tetragonal chromium(III) nitride (I4/mmm), Sb replacing Cr ($\mathrm{Sb_{Cr}}$), 1/16 substitution | HSE06 hybrid DFT (remark: doubtful: it includes the strain energy of another functional's geometry) | substitution energy E$_{sub}$: 5.6 eV
orthorhombic Ta$_7$Mo (Pmmm), Nb replacing Ta ($\mathrm{Nb_{Ta}}$) (site 4 of 5), 1/28 substitution | PET-MAD-S 1.6 (machine-learned potential) | substitution energy E$_{sub}$: 0.0 eV
Heusler FeCo$_2$Ge, Mo replacing Fe ($\mathrm{Mo_{Fe}}$), 1/8 substitution | DFT (PBEsol) | substitution energy E$_{sub}$: 0.9 eV
orthorhombic Ge$_6$Si$_5$C (Pmm2), Al replacing Si ($\mathrm{Al_{Si}}$) (site 2 of 5), 1/20 substitution | SevenNet-l3i5 (machine-learned potential) | substitution energy E$_{sub}$: -0.4 eV
monoclinic LiBa$_2$AlS$_4$ (P2$_1$/m), P replacing S ($\mathrm{P_{S}}$) (site 1 of 3), 1/16 substitution | HSE06 hybrid DFT (remark: doubtful: it includes the strain energy of another functional's geometry) | substitution energy E$_{sub}$: 2.9 eV
4Hb-tantalum(IV) selenide, Si replacing Se ($\mathrm{Si_{Se}}$) (site 1 of 2), 1/24 substitution | PET-OMAD-S (machine-learned potential) (remark: doubtful: it includes the strain energy of another functional's geometry) | substitution energy E$_{sub}$: 2.2 eV
LaAu2ZnAl2 (C2/m), Ni substituting for Au, 1 in 8 | r2SCAN meta-GGA | substitution energy E$_{sub}$: 0.5 eV
Zn2Si2P3As (C2), Te substituting for As, 1 in 4 | r2SCAN meta-GGA | substitution energy E$_{sub}$: 1.6 eV
L12 CoPt$_3$, Hf replacing Co ($\mathrm{Hf_{Co}}$), 1/8 substitution | HSE06 hybrid DFT | substitution energy E$_{sub}$: -3.3 eV